DFT results

## NiZn₂In (Cmcm)
r2SCAN results
V/N: 15.7 Å³ per atom

## Ca₂LaNbO₆ (R3), +2% biaxial strain in the (0001) plane, other dimensions held
PBEsol results
min. optical phonon freq. at Γ (imag. as negative): 127.6 cm⁻¹
mean high-frequency relative permittivity: 4.508
isotropically averaged refractive index n(λ → ∞): 2.123
birefringence (ne − no): -0.061

## La2Mg4CoCu (Amm2)
r2SCAN results
bulk modulus B: 46 GPa

## RhIrBi₆ (P1̄)
r2SCAN+rVV10 results
4d-projected electron count per Rh site in the occupied bands: 8.5
centroid of the occupied Rh 4d PDOS (EF = 0): -2.42 eV
5d-projected electron count per Ir site in the occupied bands: 8.2
centroid of the occupied Ir 5d PDOS (EF = 0): -2.63 eV
6s-projected electron count per Bi site in the occupied bands: 1.8
centroid of the occupied Bi 6s PDOS (EF = 0): -11.01 eV